Simulation summary

With PET-OMat-S (machine-learned potential), we obtain for Ba<sub>4</sub>Zn<sub>6</sub>TlGaSn<sub>8</sub> (I-42m, No. 121) a unit cell volume of 1102 Å³ and a number of atoms in the cell of 40. With DFT (PBEsol), we obtain for Si<sub>2</sub>CGe (Pm, No. 6) a cell volume (8 atoms) of 126.5 Å³. With hybrid DFT (HSE06), we obtain for AgAl<sub>5</sub>S<sub>8</sub> (P4<sub>3</sub>32, No. 212) a volume of the conventional unit cell (Z = 4) of 1030 Å³. Calculations on NbV3C4 (Pmmm) with MACE-MPA-0 (machine-learned potential) yield a unit cell volume (Z = 1) of 77.08 Å³. With PET-MAD-S 1.6 (machine-learned potential), we obtain for Ga<sub>2</sub>SbBi (I-42d, No. 122) a unit cell volume of 488.4 Å³ and a number of formula units Z of 4. Calculations on Al3As2Sb (P3m1) with PET-MAD-S 1.6 (machine-learned potential) yield a cell volume (Z = 1) of 150.3 Å³. Calculations on half-Heusler TiPtSn with DFT (PBE) yield a unit-cell volume (Z = 4) of 241.6 Å³. With r2SCAN+rVV10, we obtain for C<sub>8</sub>H<sub>12</sub>HgN<sub>2</sub>S<sub>2</sub> (C2/c, No. 15) a cell volume (Z = 4) of 1017 Å³ and a volume per atom of 10.17 Å³. With DFT (PBE), we obtain for HfAuGa (P-6m2, No. 187) a unit cell volume (6 atoms) of 109.7 Å³ and a volume per atom of 18.28 Å³. Calculations on Hf2V3N5 (R-3m) with DFT (PBEsol) yield a cell volume V (hexagonal axes) of 288.5 Å³ and a number of formula units Z of 3. With SevenNet-0 (machine-learned potential), we obtain for BaNbNO<sub>2</sub> (P4mm, No. 99) a unit cell volume (Z = 1) of 74.95 Å³. Calculations on MgPb (C2/m, No. 12) with DFT (PBEsol) yield a cell volume V of 202.2 Å³ and a number of atoms in the cell of 8. With DFT (r2SCAN), we obtain for PbBi<sub>2</sub>S<sub>4</sub> (R-3m, No. 166) a unit-cell volume (hexagonal axes) of 568.7 Å³ and a number of formula units Z of 3. With DFT (LDA), we obtain for Li<sub>4</sub>Cl<sub>3</sub>F (Pm-3m, No. 221) a volume of the unit cell of 111.2 Å³ and a number of formula units Z of 1. With DFT (PBEsol), we obtain for Magnéli phase Ti<sub>4</sub>O<sub>7</sub> a volume of the unit cell of 228.4 Å³, a number of atoms in the cell of 22 and a volume per atom of 10.38 Å³. Calculations on Cu3RuS8 (R-3) with optB86b-vdW yield a cell volume V (hexagonal axes) of 567.4 Å³ and a number of atoms in the cell of 36. Calculations on InGa2YN4 (P-42m) with DFT (PBEsol) yield a cell volume V of 110.7 Å³ and a number of formula units Z of 1. Calculations on Zr<sub>3</sub>MoIr<sub>2</sub> (Cmmm, No. 65) with PET-MAD-S 1.6 (machine-learned potential) yield a unit cell volume of 216.6 Å³ and a number of atoms in the cell of 12. Calculations on MoCrB4 (P6/mmm) with DFT (r2SCAN) yield a volume of the conventional unit cell of 49.92 Å³ and a number of atoms in the cell of 6. Calculations on Ta2WGe3Si3 (C2) with PET-MAD-S 1.6 (machine-learned potential) yield a unit cell volume of 264.7 Å³ and a number of formula units Z of 2. With r2SCAN+rVV10, we obtain for Rb<sub>2</sub>(NH<sub>2</sub>)Cl (Pnma, No. 62) a conventional cell volume of 468.7 Å³ and a number of atoms in the cell of 24. With r2SCAN+U, we obtain for ZnCoRhO<sub>4</sub> (Imma, No. 74) a unit-cell volume of 285.9 Å³ and a number of atoms in the cell of 28. With DFT (PBEsol), we obtain for RaPb<sub>3</sub> (P6<sub>3</sub>/mmc, No. 194) a unit-cell volume of 276.7 Å³ and a number of formula units Z of 2. Calculations on Sr<sub>2</sub>Al<sub>3</sub> (Fdd2, No. 43) with vdW-DF3-opt2 yield a volume of the unit cell (40 atoms) of 1098 Å³.